Calculated properties

Q: What does Meep, on r²SCAN with the gap of HSE06 give for monoclinic PtCo3O6 (P2/m, #10)?
A: The wire-grid polarizer extinction ratio at 365 nm is 18.0 dB and the wire-grid transmittance T at λ = 365 nm is 72 %.

Q: What does Meep, on r²SCAN give for trigonal Hf3Sc2N4 (P-3m1, #164)?
A: The wire-grid polarizer extinction ratio at 365 nm is 11.6 dB and the wire-grid transmittance T at λ = 365 nm is 71 %.